DFT results

Br4 Hg1 In2 Sn1 (space group C2/m, no. 12) was studied in r²SCAN+rVV10 shifted to the HSE06 gap, where its theoretical onset above band gap equals 0.56 eV, its onset of direct absorption at 10 per μm equals 2.42 eV, its direct absorption at 589 nm equals 4.7 per μm and its efficiency of an ideal solar cell 0.5 μm thick by direct absorption equals 17.3 %.
Within HSE06 with spin-orbit coupling, on the junction's k-mesh, Ag3 O6 Sb1 Zn2 (space group R-3c, no. 167) is found to have a theoretical band gap of the junction's crystal, with spin-orbit coupling of 1.78 eV.